Simulation summary

r2SCAN meta-GGA predicts that tetragonal V4SrRb2O12 (P4/nbm, tetragonal) has a shear modulus of 23.2 GPa, a Young modulus of 59.2 GPa, a Poisson ratio (ν) of 0.28, a crystallographic density Dx of 3.23 g/cm³, an inverse volume compressibility of 44.3 GPa and a universal anisotropy factor AU of 0.03.